{"compound": "CaNbO3", "space_group": "I4/mcm", "method": "DFT (PBEsol)", "unit cell volume [Å³]": 244.1, "number of atoms in the cell": 20}
{"compound": "cubic Laves phase NbCo2", "method": "r2SCAN meta-GGA", "unit cell volume [Å³]": 311.5, "number of formula units Z": 8, "volume per atom [Å³]": 12.98}
{"compound": "CrSSe", "space_group": "P2/m", "method": "vdW-DF-C09", "remark": "doubtful", "unit cell volume (Z = 2) [Å³]": 102.0, "volume per atom [Å³]": 17.00}
{"compound": "ordered Sn0.5Ge0.5Te", "space_group": "P6_3mc", "method": "r2SCAN meta-GGA", "unit cell volume [Å³]": 261.6, "number of atoms in the cell": 8}
{"compound": "NbCoPtSi2", "space_group": "I-4m2", "method": "r2SCAN meta-GGA", "unit cell volume (Z = 2) [Å³]": 139.6, "volume per atom [Å³]": 13.96}
{"compound": "GaSiO3", "space_group": "P4_32_12", "method": "r2SCAN meta-GGA", "unit cell volume [Å³]": 546.4, "number of atoms in the cell": 40, "volume per atom [Å³]": 13.66}
{"compound": "TiNbC2", "space_group": "P6_3mc", "method": "DFT-LDA", "unit cell volume (8 atoms) [Å³]": 97.20}
{"compound": "SnNbGe2", "space_group": "P-4m2", "method": "MACE-MPA-0 (machine-learned potential)", "unit cell volume [Å³]": 110.8, "number of formula units Z": 1}
{"compound": "TiZrC2", "space_group": "R-3m", "method": "DFT (PBE)", "unit cell volume (hexagonal axes) [Å³]": 139.7, "number of formula units Z": 3}
{"compound": "L12 Pd3Au", "method": "DFT (PBEsol)", "unit cell volume (Z = 1) [Å³]": 60.98, "volume per atom [Å³]": 15.24}
{"compound": "Mn3Pt5", "space_group": "Cmmm", "method": "r2SCAN meta-GGA", "unit cell volume (16 atoms) [Å³]": 237.6}
{"compound": "Ba3PtO4", "space_group": "R-3c", "method": "PET-OMat-S (machine-learned potential)", "unit cell volume (hexagonal axes) [Å³]": 962.7, "number of formula units Z": 6, "volume per atom [Å³]": 20.06}
{"compound": "Na4PtO4", "space_group": "I4/m", "method": "MACE-MPA-0 (machine-learned potential)", "unit cell volume [Å³]": 249.4, "number of formula units Z": 2, "volume per atom [Å³]": 13.86}
{"compound": "Ga2TeSe", "space_group": "P3m1", "method": "rev-vdW-DF2", "unit cell volume [Å³]": 222.2, "number of formula units Z": 2}
{"compound": "Ta4W2Mo3", "space_group": "P-3m1", "method": "r2SCAN meta-GGA", "unit cell volume [Å³]": 149.4, "number of formula units Z": 1}
{"compound": "In2Ga3NAs4", "space_group": "R3m", "method": "r2SCAN meta-GGA", "unit cell volume (hexagonal axes) [Å³]": 668.4, "number of formula units Z": 3, "volume per atom [Å³]": 22.28}
{"compound": "In3TaS4", "space_group": "I-43m", "method": "PET-OMat-S (machine-learned potential)", "unit cell volume [Å³]": 461.3, "number of formula units Z": 2, "volume per atom [Å³]": 28.83}
{"compound": "orthorhombic yttrium nickelate", "method": "r2SCAN meta-GGA", "unit cell volume (20 atoms) [Å³]": 210.0}
{"compound": "Sr2ZrO2Se2", "space_group": "I4/mmm", "method": "mBEEF", "unit cell volume (Z = 2) [Å³]": 293.7}
{"compound": "TaSnTe4", "space_group": "P2/m", "method": "PBE+D3(BJ)", "unit cell volume [Å³]": 175.4, "number of atoms in the cell": 6}
{"compound": "AgCl3", "space_group": "R-3m", "method": "rSCAN", "unit cell volume (hexagonal axes) [Å³]": 312.7, "number of atoms in the cell": 12}
{"compound": "MnCrBO4", "space_group": "Pnma", "method": "HSE06 hybrid DFT", "unit cell volume (28 atoms) [Å³]": 259.3}
{"compound": "Hf6NiGe2", "space_group": "P-62m", "method": "HSE12s", "unit cell volume [Å³]": 172.2, "number of formula units Z": 1}
{"compound": "ScCdNi4", "space_group": "F-43m", "method": "MACE-MPA-0 (machine-learned potential)", "unit cell volume [Å³]": 327.2, "number of formula units Z": 4}
{"compound": "V5Al", "space_group": "Cmmm", "method": "r2SCAN meta-GGA", "unit cell volume (Z = 2) [Å³]": 162.9, "volume per atom [Å³]": 13.57}
{"compound": "K3FeF5", "space_group": "C2/c", "method": "r2SCAN+U", "unit cell volume [Å³]": 566.6, "number of atoms in the cell": 36, "volume per atom [Å³]": 15.74}
{"compound": "Ti2GeO6", "space_group": "C2", "method": "WC", "unit cell volume [Å³]": 309.0, "number of formula units Z": 2, "volume per atom [Å³]": 17.17}
{"compound": "Na5Li6Bi4", "space_group": "P-43m", "method": "r2SCAN meta-GGA", "unit cell volume [Å³]": 349.2, "number of formula units Z": 1}
{"compound": "ZrTe3O8", "space_group": "Ia-3", "method": "HSE06 hybrid DFT", "unit cell volume (96 atoms) [Å³]": 1509}
{"compound": "Mg2Cd2S3Se", "space_group": "Pmmm", "method": "DFT (PBEsol)", "unit cell volume [Å³]": 155.6, "number of formula units Z": 1}
{"compound": "Y8Pd2Au", "space_group": "C2/m", "method": "r2SCAN meta-GGA", "unit cell volume [Å³]": 596.4, "number of atoms in the cell": 22, "volume per atom [Å³]": 27.11}
{"compound": "ordered Sn0.75Ge0.25S2", "space_group": "C2", "method": "DFT-LDA", "remark": "doubtful: it relaxed to a cell whose proportions differ from the given one's by over 8%", "unit cell volume [Å³]": 583.2, "number of atoms in the cell": 24}